Simulation summary

monoclinic Cu2SiS3 [#9] by r²SCAN (remark: signs depend on the cell's orientation) → electrons' part of the Pockels coefficient (r21) 1.01 pm/V, electrons' part of the Pockels coefficient (r62) 1.02 pm/V, electrons' part of the Pockels coefficient (r42) 1.12 pm/V, electrons' part of the Pockels coefficient (r11) -0.89 pm/V, electrons' part of the Pockels coefficient (r23) 1.17 pm/V, electrons' part of the Pockels coefficient (r31) 0.54 pm/V
LiCs2AsO4 [#36] by r²SCAN (remark: signs depend on the cell's orientation) → electrons' part of the Pockels coefficient (r33) 0.83 pm/V, electrons' part of the Pockels coefficient (r13) -0.78 pm/V, electrons' part of the Pockels coefficient (r51) -0.79 pm/V, electrons' part of the Pockels coefficient (r42) 0.26 pm/V, electrons' part of the Pockels coefficient (r23) 0.26 pm/V
tricalcium disilicate [#46] by r²SCAN (remark: signs depend on the cell's orientation) → electrons' part of the Pockels coefficient (r33) -0.24 pm/V, electrons' part of the Pockels coefficient (r23) 0.09 pm/V, electrons' part of the Pockels coefficient (r42) 0.09 pm/V, electrons' part of the Pockels coefficient (r13) 0.08 pm/V, electrons' part of the Pockels coefficient (r51) 0.08 pm/V
CuAuAl2Te4 [I-4] by r²SCAN and r²SCAN+rVV10 (remark: signs depend on the cell's orientation) → electrons' part of the Pockels coefficient (r41) 2.83 pm/V, electrons' part of the Pockels coefficient (r63) 2.77 pm/V, electrons' part of the Pockels coefficient (r13) 0.16 pm/V, electrons' part of the Pockels coefficient (r51) 0.16 pm/V
MgCu2SiS4 [#121] by r²SCAN (remark: signs depend on the cell's orientation) → electrons' part of the Pockels coefficient (r41) -0.01 pm/V, electrons' part of the Pockels coefficient (r63) -0.01 pm/V
CdMgSe2 [#122] by r²SCAN and r²SCAN+rVV10 (remark: signs depend on the cell's orientation) → electrons' part of the Pockels coefficient (r63) -1.92 pm/V, electrons' part of the Pockels coefficient (r41) -1.92 pm/V